| Crystal | Symmetry | Theory | Result |
|---|---|---|---|
| RuB | P6$_{3}$/mmc | r²SCAN | V$_{zz}$(Ru) -5.81 ×10²¹ V/m²; η of the EFG at Ru 0.00; absolute value of the nuclear quadrupole coupling constant of ruthenium 64.6 MHz; highest ν$_{NQR}$(Ru) 19.4 MHz; V$_{zz}$(B) -0.54 ×10²¹ V/m²; η of the EFG at B 0.00 |
| Cs$_{2}$PtI$_{4}$ | I4/mmm | r2SCAN+rVV10 | V$_{zz}$(Cs) -3.12 ×10²¹ V/m²; η of the EFG at Cs 0.00; absolute value of the nuclear quadrupole coupling constant of cesium 0.259 MHz; highest ν$_{NQR}$(Cs) 0.056 MHz; V$_{zz}$(I) 58.8 ×10²¹ V/m²; η of the EFG at I 0.21 |
| CsKCdF$_{4}$ | I4mm | r²SCAN | V$_{zz}$(Cs) -5.19 ×10²¹ V/m²; η of the EFG at Cs 0.00; absolute value of the nuclear quadrupole coupling constant of cesium 0.431 MHz; highest ν$_{NQR}$(Cs) 0.092 MHz; V$_{zz}$(K) -0.41 ×10²¹ V/m²; η of the EFG at K 0.00 |
| Ba$_{3}$Mn$_{2}$V$_{4}$O$_{14}$F$_{2}$ | C2/m | r2SCAN+U | V$_{zz}$(Mn) -2.96 ×10²¹ V/m²; η of the EFG at Mn 0.82; absolute value of the nuclear quadrupole coupling constant of manganese 23.6 MHz; highest ν$_{NQR}$(Mn) 6.43 MHz; V$_{zz}$(F) 2.42 ×10²¹ V/m²; η of the EFG at F 0.42 |
| Rb$_{5}$ThO$_{5}$ | C2/m | r²SCAN | V$_{zz}$(Th) -32.5 ×10²¹ V/m²; η of the EFG at Th 0.01; absolute value of the nuclear quadrupole coupling constant of thorium 2443 MHz; highest ν$_{NQR}$(Th) 733 MHz |
| Ti$_{2}$CrRu | P4/mmm | r²SCAN | V$_{zz}$(Ti) -1.88 ×10²¹ V/m²; η of the EFG at Ti 0.52; absolute value of the nuclear quadrupole coupling constant of titanium 11.2 MHz; highest ν$_{NQR}$(Ti) 2.34 MHz; V$_{zz}$(Cr) -0.82 ×10²¹ V/m²; η of the EFG at Cr 0.00 |
| Y$_{2}$Rh$_{5}$InGe$_{2}$ | P4/mbm | r²SCAN | V$_{zz}$(Ge) -3.77 ×10²¹ V/m²; η of the EFG at Ge 0.25; absolute value of the nuclear quadrupole coupling constant of germanium 17.9 MHz; highest ν$_{NQR}$(Ge) 2.96 MHz |
| Y$_{3}$Mg$_{3}$Au$_{2}$Al | P-62m | r²SCAN | V$_{zz}$(Y) 3.86 ×10²¹ V/m²; η of the EFG at Y 0.32; V$_{zz}$(Mg) 0.71 ×10²¹ V/m²; η of the EFG at Mg 0.14; absolute value of the nuclear quadrupole coupling constant of magnesium 3.43 MHz; highest ν$_{NQR}$(Mg) 1.02 MHz |
| C$_{13}$H$_{20}$BrNO$_{2}$ | P-1 | r2SCAN+rVV10 | V$_{zz}$(N) 0.58 ×10²¹ V/m²; η of the EFG at N 0.30; absolute value of the nuclear quadrupole coupling constant of nitrogen 0.285 MHz; highest ν$_{NQR}$(N) 0.235 MHz; V$_{zz}$(Br) 3.82 ×10²¹ V/m²; η of the EFG at Br 0.77 |
| LuAgO$_{2}$ | P6$_{3}$/mmc | r²SCAN | V$_{zz}$(O) 5.71 ×10²¹ V/m²; η of the EFG at O 0.00; absolute value of the nuclear quadrupole coupling constant of oxygen 3.53 MHz; highest ν$_{NQR}$(O) 1.06 MHz |
| Hf$_{2}$Sb$_{2}$S$_{7}$ | Imm2 | r2SCAN+rVV10 | V$_{zz}$(Sb) -22.1 ×10²¹ V/m²; η of the EFG at Sb 0.48; absolute value of the nuclear quadrupole coupling constant of antimony 290 MHz; highest ν$_{NQR}$(Sb) 83.4 MHz |
| La$_{6}$As$_{3}$P$_{2}$O | C2/m | r2SCAN+rVV10 | V$_{zz}$(P) -0.33 ×10²¹ V/m²; η of the EFG at P 0.70; V$_{zz}$(O) 1.15 ×10²¹ V/m²; η of the EFG at O 0.81; absolute value of the nuclear quadrupole coupling constant of oxygen 0.710 MHz; highest ν$_{NQR}$(O) 0.194 MHz |
| LiAcOBr$_{2}$ | P4/nmm | r²SCAN | V$_{zz}$(Li) -0.085 ×10²¹ V/m²; η of the EFG at Li 0.00; absolute value of the nuclear quadrupole coupling constant of lithium 0.082 MHz; highest ν$_{NQR}$(Li) 0.041 MHz; V$_{zz}$(Ac) 21.9 ×10²¹ V/m²; η of the EFG at Ac 0.00 |
| Cs$_{2}$Ni$_{2}$PdS$_{4}$ | Fmmm | r2SCAN+rVV10 | V$_{zz}$(Cs) -6.68 ×10²¹ V/m²; η of the EFG at Cs 0.29; absolute value of the nuclear quadrupole coupling constant of cesium 0.554 MHz; highest ν$_{NQR}$(Cs) 0.118 MHz; V$_{zz}$(Ni) -12.0 ×10²¹ V/m²; η of the EFG at Ni 0.43 |
| Pd$_{8}$Te | I4/mmm | r²SCAN | V$_{zz}$(Te) 1.90 ×10²¹ V/m²; η of the EFG at Te 0.00 |
| TiTaCo$_{2}$Ir$_{2}$Zn$_{2}$ | P-4m2 | r²SCAN | V$_{zz}$(Co) -0.51 ×10²¹ V/m²; η of the EFG at Co 0.49; absolute value of the nuclear quadrupole coupling constant of cobalt 5.20 MHz; highest ν$_{NQR}$(Co) 1.09 MHz |